Calculated properties

GaSe (space group P-6m2), Se vacancy, site 2g at 0 0 0.35, in the growth that favours it most; r²SCAN+rVV10 with HSE06 band edges; E<sub>f</sub>(q = +2, E<sub>F</sub> = E<sub>VBM</sub>): 2.46 eV; E<sub>f</sub>(q = +1, E<sub>F</sub> = E<sub>VBM</sub>): 2.12 eV; E<sub>f</sub>(q = 0, E<sub>F</sub> = E<sub>VBM</sub>): 1.71 eV; E<sub>f</sub>(q = -1, E<sub>F</sub> = E<sub>VBM</sub>): 2.78 eV; E<sub>f</sub>(q = -2, E<sub>F</sub> = E<sub>VBM</sub>): 4.24 eV